When hexagonal ScCo3B2 in P6/mmm (+0.75% shear strain between [11-20] and [0001]) is calculated with r2SCAN, the average DOS within approximately ±0.2 eV of the Fermi level is 0.505 states/eV per atom, the strain energy is 0.287 meV per atom and the τ_shear is 1.223 GPa.